zinc-blende AlP
functional: DFT (r2SCAN)
density: 2.34 g/cm³
energy above competing phases: -587 meV/atom
cohesive energy: 4.23 eV/atom
experiment: density = 2.4 g/cm³ (cubic, 300 K), cohesive energy = 4.26 eV per atom (bulk 3D crystal)

cubic iron ruthenium iridium germanide FeRuIrGe (space group No. 216)
functional: DFT (r2SCAN)
density: 12.9 g/cm³

monoclinic Au2Br3Cl (space group No. 6)
functional: rVV10
density: 6.512 g/cm³
mean distance to the nearest neighbour: 2.582 Å
lattice constant a: 6.809 Å
lattice constant b: 3.792 Å
lattice constant c: 7.209 Å
β of the conventional cell: 113.5 °

FePo2 (space group P-3m1)
functional: r2SCAN+rVV10
density: 9.56 g/cm³
energy above competing phases: 165 meV/atom
cohesive energy: 3.11 eV/atom
states at Fermi level: 0.76 per eV per atom